{"compound": "ScCrF5", "space_group": "Pnma", "method": "r2SCAN+U", "volume of the unit cell (28 atoms) [Å³]": 411.9, "volume per atom [Å³]": 14.71}
{"compound": "Ruddlesden-Popper Sr2TiO4", "space_group": "I4/mmm", "method": "DFT (PBEsol)", "volume of the unit cell [Å³]": 188.1, "number of formula units Z": 2, "volume per atom [Å³]": 13.44}
{"compound": "monoclinic CaLaAuSe3", "space_group": "P2_1/m", "method": "r2SCAN+rVV10", "volume of the unit cell (Z = 2) [Å³]": 314.3}
{"compound": "Lu6WO12", "space_group": "R-3", "method": "r2SCAN meta-GGA", "volume of the unit cell (hexagonal axes, Z = 3) [Å³]": 734.2, "volume per atom [Å³]": 12.88}